Simulation summary

formula & space group & system & method & remark & result & experiment \\
\hline
TlCoNpS3 & Cmcm & - & r2SCAN & - & E_above_hull 19 meV per atom; cohesive energy E$_{c}$ 4.52 eV atom⁻¹; theoretical density 6.88 g cm⁻³; ΔH$_{f}$ (incl. SOC) -1.145 eV atom⁻¹ & - \\
As4 Fe3 Mn1 & Pm & - & r2SCAN & - & average Mn Bader charge 0.80 e; average Fe Bader charge 0.50 e; average As Bader charge -0.57 e & - \\
Cl8 Na2 Sc3 & Cm & - & r2SCAN shifted to the HSE06 gap & - & calculated absorption edge offset above E$_{g}$ 0.08 eV; direct absorption edge (α = 10 μm⁻¹) 2.17 eV; absorption coefficient at 589 nm from direct transitions 1.5 per μm; η$_{max}$ of an ideal 0.5 μm thick solar cell (direct transitions only) 28.3 % & - \\
a-Ti–O (33.3 at.% Ti and 66.7 at.% O) & - & point defect Ga$_{\mathrm{Ti}}$, averaged over sites & HSE06 & this method failed its lab check; a learned potential made the glass; the carrier often lies away from the defect & (−/3−) CTL above the VBM 3.67 eV; (−/3−) CTL below the CBM 0.57 eV & - \\
ZnAl2O4 spinel & Fd-3m & +1% uniaxial strain along [110], other dimensions held & r2SCAN & doubtful & harmonic average of the effective mass of holes over crystal directions 0.994 m₀ & - \\
TiGa6 & P63/mmc & neutral Ti-on-Ga antisite (site 1 of 2), 28-atom cell, Ga-rich & WC & doubtful: it includes the strain energy of another functional's geometry & formation energy E$_{f}$ 1.7 eV & - \\
Cu2 In4 P1 Sb1 Te4 & C222 & - & PET-MAD-S 1.6 (machine-learned potential) & - & compression modulus 49 GPa & - \\
ordered ZnSnAs$_{0.5}$P$_{1.5}$ & C2 & point defect Sb$_{\mathrm{Sn}}$ & DD-RSH-CAM & - & (+/0) CTL above the VBM 1.38 eV; (+/0) CTL below the CBM 0.08 eV & - \\
Al1 Cd1 Sb1 Te1 & R3m & point defect Cr$_{\mathrm{Al}}$, under the most favorable growth conditions for the defect & r2SCAN+rVV10 with HSE06 band edges & - & formation energy in the +1 charge state with the Fermi level at the valence band maximum 1.36 eV; formation energy in the 0 charge state with the Fermi level at the valence band maximum 1.49 eV; formation energy in the -1 charge state with the Fermi level at the valence band maximum 2.33 eV; formation energy in the -2 charge state with the Fermi level at the valence band maximum 3.89 eV & - \\
Ca3Al2N4 & C2/c & - & r2SCAN & - & E_above_hull 0.0 meV per atom; cohesive energy E$_{c}$ 4.96 eV atom⁻¹; theoretical density 3.21 g cm⁻³ & Ca3Al2N4 (monoclinic, second polymorph): density = 3.166 g/cm³ (single crystal, calculated from X-ray cell) \\
Al2 Ga5 Mg4 & P2/m & - & r2SCAN & metallic, and in good metals electrons carry most of the heat & Pugh's ratio B/G 2.82; P-wave velocity V$_{P}$ 4.60 km s⁻¹; shear-wave speed c$_{s}$ 2.26 km s⁻¹; average sound velocity 2.53 km s⁻¹; Debye characteristic temperature 286 K; minimum lattice thermal conductivity κ$_{min}$ 0.73 W/m·K & - \\
Nd1 P1 S1 & Pnma & point defect V$_{\mathrm{P}}$ & DD-RSH-CAM & 4f levels left out & (2+/+) CTL above the VBM 0.11 eV; (2+/+) CTL below the CBM 0.67 eV; (+/0) CTL above the VBM 0.34 eV; (+/0) CTL below the CBM 0.44 eV; (0/−) CTL above the VBM 0.44 eV; (0/−) CTL below the CBM 0.34 eV & - \\
RbOH·H$_{2}$O & Cmc2$_{1}$ & point defect N$_{\mathrm{O}}$, Wyckoff position 4a (0, 0.47, 0.1) & r2SCAN with HSE06 band edges & - & PL band width W(300 K) for electron capture by the 0 state 1.23 eV & - \\
Cu$_{2}$S (copper(I) sulfide) & P2$_{1}$ & - & HSE06 & - & calculated minimum direct energy gap 1.70 eV & Cu2S (γ): smallest direct gap = 1.7 eV (film, 300 K, transmission and reflection) \\
Pb7 S1 Te6 & R$\bar{3}$m & - & MACE-MPA-0 (machine-learned potential) & - & C$_{44}$ 30.46 GPa; ν$_{H}$ 0.275; longitudinal wave speed c$_{L}$ in a polycrystal 2.921 km s⁻¹; aggregate shear-wave velocity V$_{S}$ 1.626 km s⁻¹; θ$_{D}$ from elastic constants 166.1 K & - \\
Ta5 W1 & P$\bar{3}$m1 & 16 GPa & r2SCAN & - & lowest optical-branch frequency at the BZ center (negative for an imaginary mode) 111.9 cm⁻¹ & - \\
C$_{26}$H$_{38}$Cl$_{2}$N$_{2}$O$_{4}$Ru$_{2}$ & P$\bar{1}$ & - & r2SCAN+rVV10 & - & principal EFG component V$_{zz}$ at the N site 8.58 ×10²¹ V/m²; (V$_{xx}$ − V$_{yy}$)/V$_{zz}$ at the N site 0.67; absolute value of the nuclear quadrupole coupling constant of nitrogen 4.24 MHz; max. NQR freq. (N) 3.89 MHz; principal EFG component V$_{zz}$ at the Ru site 7.23 ×10²¹ V/m²; (V$_{xx}$ − V$_{yy}$)/V$_{zz}$ at the Ru site 0.71 & - \\
C4 Cr3 Nb1 & Fmm2 & - & rMS-RPBEl & - & mean density of states in a window of roughly ±0.2 eV centred on E$_{F}$ 0.410 states/eV per atom & - \\
NaBaUCl6 & P-31c & - & HSE06 & - & calculated energy band gap 3.4 eV & - \\
Cu2 O5 Se1 & C2/c & - & r2SCAN & - & pressure derivative of the band gap -59.5 meV/GPa; calculated bandgap volume deformation potential α$_{V}$ 4.08 eV; calculated rate of change of the minimum vertical gap with the natural logarithm of volume 0.07 eV; volume dependence of the magnetic moment, ∂ln m/∂ln V 0.27; bulk modulus 68.6 GPa & - \\
K3 O8 Pd3 Tl1 & C2/m & - & r2SCAN & - & electron occupation of the 3p subshell per potassium atom 5.9; K 3p-band center vs. VBM (occupied states) -13.88 eV; electron occupation of the 6s subshell per thallium atom 1.0; Tl 6s-band center vs. VBM (occupied states) -5.82 eV; electron occupation of the 6p subshell per thallium atom 0.7; Tl 6p-band center vs. VBM (occupied states) -4.06 eV & - \\
Sm2US5 & Pnma & at 600 K & r2SCAN & - & grain-interior phonon thermal conductivity parallel to a at 100 nm grain size 0.91 W/m·K; grain-interior phonon thermal conductivity parallel to b at 100 nm grain size 1.1 W/m·K; lattice thermal conductivity along the c axis within a single 100 nm grain 1.0 W/m·K & - \\
Ti3Ge & Cmcm & - & r2SCAN & - & stiffness coefficient c$_{11}$ 173 GPa; stiffness coefficient c$_{12}$ 100 GPa; stiffness coefficient c$_{13}$ 100 GPa; stiffness coefficient c$_{22}$ 180 GPa; stiffness coefficient c$_{23}$ 86.6 GPa; stiffness coefficient c$_{33}$ 230 GPa & - \\
Co1 Fe1 Ga2 Mn2 Mo2 & P$\bar{4}$m2 & - & PBEsol & - & E$_{form}$ -0.1 eV atom⁻¹ & - \\
BeZnSi2As4 & I-4 & (110) surface, ending in BeSiAs2 over ZnSiAs2, from the bulk band edges & r2SCAN & - & surface ionization energy 5.4 eV & - \\
Ga3 Gd1 O6 & R3 & uniaxially strained by +2.4% along [0001], zero transverse strain & LDA+U & - & max. atomic spin moment m$_{s}$ 6.861 Bohr magnetons & - \\
Cu4 Pd8 Sr1 & I4/mmm & - & r2SCAN & - & compression modulus 142 GPa & - \\
Ce2 K3 Pa1 Se6 & C2/m & - & r2SCAN+rVV10 & - & Ce-projected spin moment magnitude from a calculation with spin-orbit coupling 1.12 Bohr magnetons; Pa-projected spin moment magnitude from a calculation with spin-orbit coupling 1.14 Bohr magnetons; net spin moment with SOC 3.88 μB per formula unit & - \\
RuFeIr4 & Pmmm & - & WC & - & mean density of states in a window of roughly ±0.2 eV centred on E$_{F}$ 1.021 states/eV per atom; spin polarisation in the vicinity of the Fermi level -1.84 %; max. atomic spin moment m$_{s}$ 2.146 Bohr magnetons & - \\
Ag6 Mo10 O33 & P$\bar{1}$ & - & r2SCAN & - & density of states effective mass for electrons 8.3 m₀; N$_{C}$ (300 K) 6e+20 cm^-3; CB1–CB2 separation 0.01 eV; hole effective mass 5.7 m₀; hole density-of-states effective mass 7.1 m₀; VB effective density of states at 300 K 4.8e+20 cm^-3 & - \\
Pnma NiSi(011) on Pmn21 Cu2HgSiS4(010), fit 2 & - & - & r2SCAN+rVV10 with HSE06 band edges & this method failed a lab check: a barrier's change between two metals on one substrate & φ$_{Bn}$ 0.386 eV; φ$_{Bp}$ 1.25 eV & - \\
Ni1 Pt4 Ru1 Si4 & Amm2 & [100] axis strained uniaxially by +0.5% & r2SCAN & - & mean density of states in a window of roughly ±0.2 eV centred on E$_{F}$ 0.461 states/eV per atom; energy relative to the unstrained structure 0.256 meV per atom; uniaxial stress (+ tensile, − compressive) 1.070 GPa & - \\